Calculated properties

Within HSE, ordered MgSe₀.₅S₀.₅ (#29) (2 + 2 superlattice) is found to have a calculated band gap of 4.0 eV. Within r²SCAN, NaGe₃P₃ (#26) is found to have a bulk modulus of 33 GPa. A zinc-for-indium substitution (site 4 of 4) in Au-Ag-In compound AuAgIn (#156) (1 in 16) was studied in r²SCAN, where its substitution energy equals 0.1 eV. Within r²SCAN with HSE06 band edges, a gold-site vacancy in Zr-Au-In compound ZrAuIn (#216) (in the growth that favours it most) is found to have a formation energy with Fermi level at valence band top (charge 0) of 2.58 eV and a formation energy with Fermi level at valence band top (charge -1) of 2.63 eV. BaVAs₂O₈ (#12) was studied in r²SCAN, where its energy of formation equals -2.1 eV per atom. Within r²SCAN+rVV10, amorphous Sn65Ge22Zn13 oxide (remark: a learned potential made the glass; this method failed its lab check; its conductivities tend to be low) is found to have a Allen-Feldman thermal conductivity (100 K) of 0.395 W/(m K), a Allen-Feldman thermal conductivity (150 K) of 0.522 W/(m K), a Allen-Feldman thermal conductivity (200 K) of 0.609 W/(m K), a Allen-Feldman thermal conductivity (250 K) of 0.669 W/(m K), a Allen-Feldman thermal conductivity (400 K) of 0.766 W/(m K) and a Allen-Feldman thermal conductivity (500 K) of 0.796 W/(m K). the Ti-Pt-Co-Al compound TiPtCoAl (#216) was studied in GGA-PBEsol (remark: not the ground state), where its lowest optical phonon at the zone centre (negative if imaginary) equals 135.3 cm⁻¹. Within band alignment in G0W0 (on r²SCAN's bands), the (110) surface plane of ordered Mg₀.₅Hg₀.₅S (#122) is found to have a surface ionisation energy by G0W0 at the most stable face of 7.33 eV and a surface electron affinity by G0W0 of 4.61 eV. Within spin-polarised G0W0 from HSE06, the zinc iron scandium oxide Zn₇FeScO₁₀ (#160) (start: HSE06) is found to have a margin from the conduction edge up to the lowest empty d level by G0W0 from HSE06 of 0.47 eV. Within r²SCAN, the (001) surface plane of gamma-barium metaphosphate (O-terminated, with P beneath) is found to have a filled surface states above valence top of 0.58 eV and a tensile surface stress averaged over directions of 1.0 N/m. TeS (#1) was studied in r²SCAN+rVV10 shifted to the HSE06 gap, where its calculated onset above band gap equals 0.35 eV, its onset of direct absorption at 10 per μm equals 2.14 eV, its direct absorption at 589 nm equals 8.3 per μm and its efficiency of an ideal solar cell 0.5 μm thick by direct absorption equals 20.2 %. Within r²SCAN, Ti6ZnGa (P4/mmm) is found to have a bulk modulus of 111 GPa. Within r²SCAN+U, the lead copper fluoride PbCuF₆ (#2) is found to have a volume of 14 Å³ per atom. Within r²SCAN, Ba3Ag2In4 (C2/m) is found to have a resistivity times mean free path along worst axis of 40.1 ×10⁻¹⁶ Ω m². Within HSE, the (110) surface plane of mercury beryllium sulfide Hg₃BeS₄ (#121) (S-terminated, with 2 Hg beneath, from the bulk band edges) is found to have a surface electron affinity of 5.0 eV. the W-Cu-Rh compound W₂CuRh (#25) was studied in GGA-PBEsol, where its density of states within about 0.2 eV of the Fermi level equals 0.668 states/eV per atom, its mean Fermi velocity equals 4.141 10⁵ m/s, its shear modulus (Hill average) equals 82.80 GPa, its Young's modulus (Hill average) equals 226.5 GPa, its Drude plasma energy (mean over directions) equals 5.195 eV and its resistivity times mean free path, ρλ (mean over directions) equals 9.008 10⁻¹⁶ Ω m². Within r²SCAN, the La-Co-Ni compound La₃Co₇Ni₂ (#166) is found to have a shear modulus of 33.9 GPa, a Young's modulus of 91.7 GPa, a Poisson ratio of 0.35, a density of 8.42 g/cm³, a hydrostatic bulk modulus of 103 GPa and a universal anisotropy index of 0.63. Within r²SCAN, Y2AuIn3 (Pmm2) is found to have a magnetisation of 0.027 T and a spin polarisation at Fermi level of -10 %. Ti₄SiN₃ (#194) was studied in r²SCAN (remark: without LO-TO splitting), where its top optical phonon equals 580 cm⁻¹. Within r²SCAN, zinc blende ZnTe is found to have a TO phonon at Γ of 176 cm⁻¹. Experimentally, it has a zone-centre TO phonon of 177 cm⁻¹ (zincblende, bulk sample). the Hf-Zn-Al compound Hf₄ZnAl (#12) was studied in r²SCAN, where its reflectance (450 nm) equals 58 %, its reflectance (550 nm) equals 55 %, its reflectance (633 nm) equals 55 % and its reflectance (650 nm) equals 55 %. HgGeS (#59) was studied in r²SCAN + spin-orbit coupling (remark: The undoped crystal's own electrons and holes change the coefficient by 10 μV/K or more up to 10²⁰ per cm³ at 300 K, up to 10²⁰ at 600 K and up to 10²⁰ at 900 K, and the second set's often at heavier doping and lower temperature too. Those values, of which some even have their sign reversed, hang on the overlap, and on giving electrons and holes the same relaxation time. r2SCAN can close a real gap. HSE06 gives these bands no gap), where its undoped conductivity over relaxation time (300 K) equals 29 ×10¹⁸ per Ω m s, its undoped conductivity over relaxation time (600 K) equals 32 ×10¹⁸ per Ω m s and its undoped conductivity over relaxation time (900 K) equals 37 ×10¹⁸ per Ω m s. Within DD-RSH-CAM, a cadmium-for-boron substitution in h-boron nitride is found to have a transition level above valence band (0/-1) of 3.14 eV and a transition level below conduction band (0/-1) of 3.59 eV. Rb₂BeGeCl₆ (#160) was studied in r²SCAN+rVV10, where its hole mass (in the ab plane) equals 3.2 m_e and its hole mass (along c) equals 2.0 m_e.